Simulation summary

Q: What does MACE-MPA-0 (machine-learned potential) give for In5CuBa (P4/mmm)?
A: The formation energy is -0.16 eV per atom.

Q: What does BEEF-vdW give for Zn5Se4Te (R3m) (remark: doubtful: it includes the strain energy of another functional's geometry)?
A: The formation energy is -0.64 eV per atom.

Q: What does r²SCAN give for FeKO3 (R-3)?
A: The formation energy is -1.45 eV per atom.

Q: What does HSEsol give for Cs2Mg3SnP4 (Cm)?
A: The formation energy is -0.60 eV per atom.

Task: estimate the r2SCAN+rVV10 result for W3BaKO10 (C2/m) (treated as non-magnetic).
Answer: formation energy -2.52 eV per atom

Q: What does r2SCAN+rVV10 give for Ga2TaO3 (P-31m)?
A: The formation energy is -1.93 eV per atom.

Task: estimate the GGA-PBEsol result for GaAl3Fe8Cr4 (P-43m) (remark: doubtful).
Answer: formation energy -0.06 eV per atom

Task: estimate the r2SCAN+rVV10 result for Pt2Ge3 (Pnma).
Answer: formation energy -0.41 eV per atom

Task: estimate the GGA-PBEsol result for BaCaCu2AsSb (Pmm2) (2 + 2 superlattice).
Answer: formation energy -0.70 eV per atom

Q: What does r²SCAN give for CuPSe (Pnma)?
A: The formation energy is -0.18 eV per atom.

Q: What does r²SCAN give for AuPd5Fe4 (P4/mmm)?
A: The formation energy is -0.12 eV per atom.

Q: What does PBE+D3 give for NbCuCs2Se4 (Fddd)?
A: The formation energy is -0.93 eV per atom.

Q: What does r²SCAN give for Ag2RbPSeS3 (Cm)?
A: The formation energy is -0.56 eV per atom.

Task: estimate the r2SCAN+U result for PaCr2BeO6 (P1).
Answer: formation energy -2.70 eV per atom

Q: What does revTPSS give for LaIrSn3 (I4mm)?
A: The formation energy is -0.64 eV per atom.

Task: estimate the r²SCAN result for ZnNi3S4 (P-43m).
Answer: formation energy -0.32 eV per atom